First-principles data

With r²SCAN, we obtain for tetragonal Ta4Cr3Mn (No. 123) a resistivity times mean free path along worst axis of 20.7 ×10⁻¹⁶ Ω m². Calculations on Pb8Zn(BO3)6 (R-3) with r²SCAN yield an elastic constant (C15) of 2.6 GPa. With r²SCAN, we obtain for rhombohedral CuAu12Al6 (No. 148) a formation energy of -0.2 eV/atom. Calculations on orthorhombic copper(I) sulfate (No. 70) with GW (G0W0 from r²SCAN) yield a calculated band gap of 3.1 eV. With r²SCAN+rVV10 with HSE06 band edges, we obtain for the β-ZrMo2O8(001)/trigonal Si3N4(10-10) interface a valence offset (film less substrate) of -2.79 eV and a conduction offset (film less substrate) of -4.61 eV. Calculations on a self-trapped electron in In4Se3 (Pnnm) with r²SCAN+rVV10 (remark: no self-trapped carrier was found) yield a trapping energy of 0.00 eV. Calculations on cubic Sc3SnB (No. 221) with r²SCAN yield a mean linear thermal expansion (1000 K) of 10.2 ppm/K and a mean linear thermal expansion (1300 K) of 10.2 ppm/K. With r²SCAN, we obtain for orthorhombic MnFe2 (No. 63) an electrons per atom (filled shells, Mn 3d) of 5.7, a band centre from the Fermi level (filled shells, Mn 3d) of -2.84 eV, an electrons per atom (filled shells, Fe 3d) of 6.7 and a band centre from the Fermi level (filled shells, Fe 3d) of -3.02 eV.